When cubic intermetallic ZrNi4Zn in #216 is calculated with MS-B86bl, the unit-cell volume is 302.9 Å³ and the number of formula units Z is 4.
When tetragonal intermetallic WHg3 in #139 is calculated with SevenNet-l3i5 (machine-learned potential), the unit-cell volume (8 atoms) is 166.2 Å³.
When Si-III is calculated with DFT-PBEsol, the unit-cell volume is 288.9 Å³ and the number of atoms in the cell is 16.
We ran DFT-r2SCAN on Mn2GeSe4 in Cmmm (remark: not the ground state) and found that its unit-cell volume is 305.3 Å³ and its number of atoms in the cell is 14.
We ran DFT-r2SCAN on cubic Ba2LaPaO6 (barium lanthanum protactinium oxide) in #225 and found that its unit-cell volume (40 atoms) is 740.4 Å³.
When hexagonal intermetallic AuCd in #194 is calculated with DFT-r2SCAN, the unit-cell volume is 89.15 Å³ and the number of atoms in the cell is 4.
We ran DFT-PBE on hexagonal intermetallic Y7Pt3 in #186 and found that its unit-cell volume (Z = 2) is 539.2 Å³.
We ran r2SCAN+U+rVV10 on monoclinic Fe2AuBr8 (iron gold bromide) in #12 and found that its unit-cell volume (Z = 2) is 663.1 Å³.
When orthorhombic Rb2Pu2F7 (rubidium plutonium fluoride) in #65 is calculated with r2SCAN+U, the unit-cell volume is 439.3 Å³ and the number of formula units Z is 2.
When ScMg2Rh3 in P-3m1 is calculated with DFT-r2SCAN, the unit-cell volume is 91.68 Å³, the number of atoms in the cell is 6 and the volume per atom is 15.28 Å³.
When trigonal CMoNbSi in #156 is calculated with DFT-r2SCAN, the unit-cell volume (4 atoms) is 52.78 Å³.
We ran r2SCAN+rVV10 on K2PdP2 in Cmcm and found that its unit-cell volume (Z = 4) is 514.2 Å³ and its volume per atom is 25.71 Å³.
When trigonal CSZn3 in #156 is calculated with MACE-MPA-0 (machine-learned potential), the unit-cell volume is 75.06 Å³, the number of atoms in the cell is 5 and the volume per atom is 15.01 Å³.
When cubic Laves phase HfMo2 is calculated with WC, the unit-cell volume (24 atoms) is 424.9 Å³.
We ran SOGGA11 on ZnAl2SnN4 in Pm and found that its unit-cell volume is 94.80 Å³ and its number of atoms in the cell is 8.
When Ac2NpN2Te2 in C2/m is calculated with r2SCAN+rVV10, the unit-cell volume is 368.9 Å³, the number of atoms in the cell is 14 and the volume per atom is 26.35 Å³.
We ran HSE06+D3 on CaHg2Cd2O4(OH)Cl in C2/m and found that its unit-cell volume is 771.8 Å³ and its number of atoms in the cell is 48.
When Mg2NiIr2Ga in Cmcm is calculated with DFT-r2SCAN, the unit-cell volume is 362.2 Å³, the number of formula units Z is 4 and the volume per atom is 15.09 Å³.
When hexagonal intermetallic Hg3PdGa2Al3 in #189 is calculated with DFT-r2SCAN, the unit-cell volume (Z = 1) is 170.9 Å³ and the volume per atom is 18.99 Å³.
When orthorhombic Al3Cu2HfNiY2 in #38 is calculated with DFT (LDA) (remark: doubtful: it relaxed to a cell whose proportions differ from the given one's by over 8%), the unit-cell volume is 304.1 Å³, the number of atoms in the cell is 18 and the volume per atom is 16.89 Å³.
We ran r2SCANh on monoclinic Ge3O24P6SnSr2 in #8 and found that its unit-cell volume is 878.4 Å³ and its number of atoms in the cell is 72.
When trigonal Al2AsB2P3 in #156 is calculated with DFT-r2SCAN, the unit-cell volume (Z = 1) is 131.8 Å³.
We ran r2SCAN+rVV10 on Cu4AuPO4 in P1 and found that its unit-cell volume (Z = 8) is 931.2 Å³ and its volume per atom is 11.64 Å³.
We ran DFT-r2SCAN on orthorhombic S2Sc2Se in #43 and found that its unit-cell volume is 1781 Å³, its number of atoms in the cell is 80 and its volume per atom is 22.26 Å³.
We ran DFT-r2SCAN on orthorhombic intermetallic W2Co3Rh3 in #38 and found that its unit-cell volume (16 atoms) is 207.7 Å³.
We ran DFT-PBEsol on monoclinic Al2AsIn2P3 in #8 and found that its unit-cell volume is 373.1 Å³ and its number of formula units Z is 2.
When tetragonal CSi5 in #119 is calculated with optB88-vdW, the unit-cell volume (12 atoms) is 200.3 Å³.
We ran DFT-r2SCAN on hexagonal Hf3C2 (hafnium carbide) in #194 and found that its unit-cell volume is 150.8 Å³ and its number of atoms in the cell is 10.
We ran r2SCAN+U+rVV10 on Ca2ScTaO6 in P21/c and found that its unit-cell volume (20 atoms) is 241.8 Å³.
When tetragonal AsLuO8VY in #119 is calculated with mBEEF, the unit-cell volume is 313.4 Å³ and the number of atoms in the cell is 24.
We ran DFT-r2SCAN on rhombohedral Li4TaH9 (lithium tantalum hydride) in #146 and found that its unit-cell volume (hexagonal axes) is 359.1 Å³, its number of formula units Z is 3 and its volume per atom is 8.550 Å³.
When tetragonal Cs2PdCl4 (cesium palladium chloride) in #123 is calculated with PET-OMAD-S (machine-learned potential), the unit-cell volume (7 atoms) is 251.6 Å³.